Calculated properties

Task: estimate the r2SCAN result for Mo3C2H (P-6m2).
Answer: net spin moment 0.00 μ_B/atom